Computed values

r²SCAN+rVV10 run on HgTlSi5As3 (space group P3m1) finished: unit cell volume (Z = 1) = 238.5 Å³, volume per atom = 23.85 Å³
r²SCANh run on Sn7GeO16 (space group C2, No. 5) finished: unit cell volume = 546.2 Å³, number of atoms in the cell = 48
r2SCAN run on MoW3 (space group Immm) finished: conventional cell volume (8 atoms) = 126.8 Å³
PBEsol run on Zn8In (space group I4/mmm) finished: conventional cell volume (Z = 2) = 276.1 Å³